crystal  symmetry  theory  remark  result
Pd6Ni  C2/m  GGA-PBEsol  another spin order may be lower  total spin moment per formula unit 2.81 μB
Ir6GeP2  Immm  r²SCAN  -  net moment per formula unit 0.00 μB
CrCu3  Pm-3m  optB88-vdW+SOC  not the ground state  total magnetization per formula unit 4.16 μ_B
LiFe(AsO4)(OH)  P-1  r2SCAN+rVV10  -  net magnetic moment 0.00 μB per formula unit
1H-CaAlSi  P-6m2  r2SCAN+rVV10  -  magnetic moment 0.00 μB per formula unit
YTe2S  Cmcm  r2SCAN+rVV10  -  magnetic moment 0.00 μB per formula unit
Hf3Fe8Zn  R3m  r²SCAN  -  total magnetic moment 15.42 μB per formula unit
HfTiSn2O6  R-3  r²SCAN  -  total spin moment per formula unit 0.00 μB
Sc2Ta3Ir5  Cmcm  r²SCAN  -  total spin moment per formula unit 0.00 μB
Ho3SiS2  Immm  r²SCAN  4f moments left out  magnetic moment per formula unit 0.00 μB
Ir7Sn  Fm-3m  r²SCAN  -  magnetic moment per formula unit 0.00 μB
VSnS4  P21/c  HSE12  another spin order may be lower  magnetic moment 1.32 μB per formula unit
Sc2B3  Cmcm  r²SCAN  -  total magnetic moment 0.00 μB per formula unit
CoNi2  P-3m1  r²SCAN  -  net moment 3.19 μB/formula unit
ErMnCo  Imma  r²SCAN  4f moments left out  magnetic moment per formula unit 4.0 μB
Na2FeS2O8  C2/c  r²SCAN  -  net moment 0.00 μB/formula unit
orthorhombic bismuth tantalate  -  r²SCAN  -  magnetic moment 0.00 μB per formula unit
Th3Mg2C  P4132  GGA-PBEsol  -  magnetic moment per formula unit 0.00 μB
A15 Zr3Pb  -  r²SCAN  -  net magnetic moment 1.0 μB per formula unit
rutile VO2  P42/mnm  GGA-PBEsol  -  magnetic moment 1.0 μB/formula unit
tetratantalum hafnium pentacarbide (HfTa4C5)  I4/m  r²SCAN  -  total spin moment 0.00 μB per formula unit
CdVO3Cl  Pnma  HSE  -  net moment per formula unit 0.00 μB
FeNiSn4  P4/mcc  r²SCAN  -  net magnetic moment 2.12 μB per formula unit
Ba3Fe2TcO9  P-3m1  r2SCAN+U  -  magnetic moment 0.00 μB/formula unit